1. GaV$_{3}$ [P4/mmm]: DFT (r2SCAN) electric field gradient (EFG) V$_{zz}$ at gallium nuclei 3.64 ×10²¹ V/m², electric field gradient asymmetry η at the gallium nucleus 0.00, magnitude of C$_{Q}$(Ga) 15.1 MHz, highest zero-field quadrupole resonance frequency of the Ga nuclei 7.53 MHz
2. Ga$_{5}$CuRh$_{6}$ [Cmmm]: DFT (r2SCAN) electric field gradient (EFG) V$_{zz}$ at copper nuclei -0.20 ×10²¹ V/m², electric field gradient asymmetry η at the copper nucleus 0.81, magnitude of C$_{Q}$(Cu) 1.08 MHz, highest zero-field quadrupole resonance frequency of the Cu nuclei 0.599 MHz
3. PtPd$_{2}$Ni [P4mm]: DFT (r2SCAN) electric field gradient (EFG) V$_{zz}$ at nickel nuclei 1.95 ×10²¹ V/m², electric field gradient asymmetry η at the nickel nucleus 0.00, magnitude of C$_{Q}$(Ni) 7.66 MHz, highest zero-field quadrupole resonance frequency of the Ni nuclei 3.83 MHz
4. SnBeTl$_{2}$F$_{6}$ [P1]: DFT (r2SCAN) electric field gradient (EFG) V$_{zz}$ at beryllium nuclei -0.162 ×10²¹ V/m², electric field gradient asymmetry η at the beryllium nucleus 0.37, magnitude of C$_{Q}$(Be) 0.207 MHz, highest zero-field quadrupole resonance frequency of the Be nuclei 0.106 MHz, electric field gradient (EFG) V$_{zz}$ at tin nuclei -26.9 ×10²¹ V/m², electric field gradient asymmetry η at the tin nucleus 0.41
5. AlIr$_{2}$Mg [P4/mmm]: DFT (r2SCAN) electric field gradient (EFG) V$_{zz}$ at magnesium nuclei 0.28 ×10²¹ V/m², electric field gradient asymmetry η at the magnesium nucleus 0.00, magnitude of C$_{Q}$(Mg) 1.36 MHz, highest zero-field quadrupole resonance frequency of the Mg nuclei 0.409 MHz, electric field gradient (EFG) V$_{zz}$ at aluminum nuclei -0.45 ×10²¹ V/m², electric field gradient asymmetry η at the aluminum nucleus 0.00
6. PdMgY [P$\bar{6}$2m]: DFT (r2SCAN) electric field gradient (EFG) V$_{zz}$ at yttrium nuclei 1.72 ×10²¹ V/m², electric field gradient asymmetry η at the yttrium nucleus 0.09, electric field gradient (EFG) V$_{zz}$ at magnesium nuclei 0.48 ×10²¹ V/m², electric field gradient asymmetry η at the magnesium nucleus 0.36, magnitude of C$_{Q}$(Mg) 2.29 MHz, highest zero-field quadrupole resonance frequency of the Mg nuclei 0.670 MHz
7. Zn$_{2}$Mg$_{15}$La$_{2}$ [R$\bar{3}$m]: DFT (r2SCAN) electric field gradient (EFG) V$_{zz}$ at lanthanum nuclei -0.43 ×10²¹ V/m², electric field gradient asymmetry η at the lanthanum nucleus 0.00, magnitude of C$_{Q}$(La) 2.12 MHz, highest zero-field quadrupole resonance frequency of the La nuclei 0.455 MHz, electric field gradient (EFG) V$_{zz}$ at zinc nuclei -2.00 ×10²¹ V/m², electric field gradient asymmetry η at the zinc nucleus 0.00
8. PuBiK$_{2}$Se$_{4}$ [P2/m]: r2SCAN+rVV10 electric field gradient (EFG) V$_{zz}$ at bismuth nuclei 5.40 ×10²¹ V/m², electric field gradient asymmetry η at the bismuth nucleus 0.79, magnitude of C$_{Q}$(Bi) 55.1 MHz, highest zero-field quadrupole resonance frequency of the Bi nuclei 8.71 MHz
9. Mn$_{7}$Hf$_{2}$ [C2/m]: DFT (r2SCAN) electric field gradient (EFG) V$_{zz}$ at hafnium nuclei 5.05 ×10²¹ V/m², electric field gradient asymmetry η at the hafnium nucleus 0.91, magnitude of C$_{Q}$(Hf) 411 MHz, highest zero-field quadrupole resonance frequency of the Hf nuclei 80.4 MHz
10. Ti$_{3}$Hf$_{2}$MgN$_{6}$ [C2/m]: DFT (r2SCAN) electric field gradient (EFG) V$_{zz}$ at magnesium nuclei -0.08 ×10²¹ V/m², electric field gradient asymmetry η at the magnesium nucleus 0.93, magnitude of C$_{Q}$(Mg) 0.405 MHz, highest zero-field quadrupole resonance frequency of the Mg nuclei 0.109 MHz, electric field gradient (EFG) V$_{zz}$ at hafnium nuclei -0.99 ×10²¹ V/m², electric field gradient asymmetry η at the hafnium nucleus 0.61
11. MnCs$_{2}$P$_{2}$Se$_{6}$ [P2$_{1}$/c]: r2SCAN+rVV10 electric field gradient (EFG) V$_{zz}$ at cesium nuclei 5.20 ×10²¹ V/m², electric field gradient asymmetry η at the cesium nucleus 0.77, magnitude of C$_{Q}$(Cs) 0.431 MHz, highest zero-field quadrupole resonance frequency of the Cs nuclei 0.086 MHz, electric field gradient (EFG) V$_{zz}$ at manganese nuclei -1.02 ×10²¹ V/m², electric field gradient asymmetry η at the manganese nucleus 0.53
12. In$_{4}$PdLa [Cmcm]: DFT (r2SCAN) electric field gradient (EFG) V$_{zz}$ at lanthanum nuclei 7.14 ×10²¹ V/m², electric field gradient asymmetry η at the lanthanum nucleus 0.12, magnitude of C$_{Q}$(La) 35.6 MHz, highest zero-field quadrupole resonance frequency of the La nuclei 7.61 MHz, electric field gradient (EFG) V$_{zz}$ at palladium nuclei 1.52 ×10²¹ V/m², electric field gradient asymmetry η at the palladium nucleus 0.56
13. CuLi$_{4}$I$_{5}$ [R3m]: r2SCAN+rVV10 electric field gradient (EFG) V$_{zz}$ at copper nuclei -0.50 ×10²¹ V/m², electric field gradient asymmetry η at the copper nucleus 0.00, magnitude of C$_{Q}$(Cu) 2.66 MHz, highest zero-field quadrupole resonance frequency of the Cu nuclei 1.33 MHz
14. K$_{3}$SeO$_{4}$F [I4/mcm]: DFT (r2SCAN) electric field gradient (EFG) V$_{zz}$ at fluorine nuclei 0.68 ×10²¹ V/m², electric field gradient asymmetry η at the fluorine nucleus 0.00
15. AuBaP [P2$_{1}$3]: r2SCAN+rVV10 electric field gradient (EFG) V$_{zz}$ at barium nuclei 0.78 ×10²¹ V/m², electric field gradient asymmetry η at the barium nucleus 0.00, magnitude of C$_{Q}$(Ba) 4.43 MHz, highest zero-field quadrupole resonance frequency of the Ba nuclei 2.21 MHz, electric field gradient (EFG) V$_{zz}$ at phosphorus nuclei -6.04 ×10²¹ V/m², electric field gradient asymmetry η at the phosphorus nucleus 0.00
16. AgCu$_{3}$Sr$_{2}$P$_{4}$ [P$\bar{4}$m2]: DFT (r2SCAN) electric field gradient (EFG) V$_{zz}$ at strontium nuclei 1.43 ×10²¹ V/m², electric field gradient asymmetry η at the strontium nucleus 0.02, magnitude of C$_{Q}$(Sr) 10.5 MHz, highest zero-field quadrupole resonance frequency of the Sr nuclei 1.76 MHz, electric field gradient (EFG) V$_{zz}$ at silver nuclei 0.67 ×10²¹ V/m², electric field gradient asymmetry η at the silver nucleus 0.00
17. Ir$_{2}$MnLa$_{2}$ [Immm]: DFT (r2SCAN) electric field gradient (EFG) V$_{zz}$ at lanthanum nuclei 8.48 ×10²¹ V/m², magnitude of C$_{Q}$(La) 42.2 MHz, highest zero-field quadrupole resonance frequency of the La nuclei 9.02 MHz, electric field gradient (EFG) V$_{zz}$ at manganese nuclei 9.05 ×10²¹ V/m², electric field gradient asymmetry η at the manganese nucleus 0.66
18. MoPbRbF$_{6}$ [Imma]: r2SCAN+U electric field gradient (EFG) V$_{zz}$ at rubidium nuclei -2.29 ×10²¹ V/m², electric field gradient asymmetry η at the rubidium nucleus 0.98, magnitude of C$_{Q}$(Rb) 7.38 MHz, highest zero-field quadrupole resonance frequency of the Rb nuclei 4.24 MHz, electric field gradient (EFG) V$_{zz}$ at lead nuclei -21.4 ×10²¹ V/m², electric field gradient asymmetry η at the lead nucleus 0.76
19. C$_{12}$H$_{10}$O$_{4}$S$_{2}$ [P$\bar{1}$]: r2SCAN+rVV10 electric field gradient (EFG) V$_{zz}$ at sulfur nuclei 16.8 ×10²¹ V/m², electric field gradient asymmetry η at the sulfur nucleus 0.60, magnitude of C$_{Q}$(S) 28.1 MHz, highest zero-field quadrupole resonance frequency of the S nuclei 14.9 MHz
20. Al$_{12}$Mo [Im$\bar{3}$]: DFT (r2SCAN) electric field gradient (EFG) V$_{zz}$ at molybdenum nuclei 0.00 ×10²¹ V/m², electric field gradient (EFG) V$_{zz}$ at aluminum nuclei -1.99 ×10²¹ V/m², electric field gradient asymmetry η at the aluminum nucleus 0.49, magnitude of C$_{Q}$(Al) 7.05 MHz, highest zero-field quadrupole resonance frequency of the Al nuclei 2.03 MHz
21. AlPdNb [Cmcm]: DFT (r2SCAN) electric field gradient (EFG) V$_{zz}$ at niobium nuclei 5.06 ×10²¹ V/m², electric field gradient asymmetry η at the niobium nucleus 0.25, magnitude of C$_{Q}$(Nb) 39.2 MHz, highest zero-field quadrupole resonance frequency of the Nb nuclei 6.49 MHz, electric field gradient (EFG) V$_{zz}$ at palladium nuclei 6.41 ×10²¹ V/m², electric field gradient asymmetry η at the palladium nucleus 0.77
22. triclinic NaYP₂Se₆ [P-1]: r2SCAN+rVV10 electric field gradient (EFG) V$_{zz}$ at sodium nuclei 0.74 ×10²¹ V/m², electric field gradient asymmetry η at the sodium nucleus 0.62, magnitude of C$_{Q}$(Na) 1.86 MHz, highest zero-field quadrupole resonance frequency of the Na nuclei 0.988 MHz, electric field gradient (EFG) V$_{zz}$ at yttrium nuclei -3.75 ×10²¹ V/m², electric field gradient asymmetry η at the yttrium nucleus 0.69
23. NaBa2CeF8 [I-4m2]: r2SCAN+U electric field gradient (EFG) V$_{zz}$ at sodium nuclei -0.18 ×10²¹ V/m², electric field gradient asymmetry η at the sodium nucleus 0.10, magnitude of C$_{Q}$(Na) 0.452 MHz, highest zero-field quadrupole resonance frequency of the Na nuclei 0.226 MHz, electric field gradient (EFG) V$_{zz}$ at fluorine nuclei 1.56 ×10²¹ V/m², electric field gradient asymmetry η at the fluorine nucleus 0.18
24. NbTaTi [Fmm2]: DFT (r2SCAN) electric field gradient (EFG) V$_{zz}$ at titanium nuclei 1.74 ×10²¹ V/m², electric field gradient asymmetry η at the titanium nucleus 0.87, magnitude of C$_{Q}$(Ti) 10.4 MHz, highest zero-field quadrupole resonance frequency of the Ti nuclei 2.05 MHz, electric field gradient (EFG) V$_{zz}$ at tantalum nuclei -4.93 ×10²¹ V/m², electric field gradient asymmetry η at the tantalum nucleus 0.45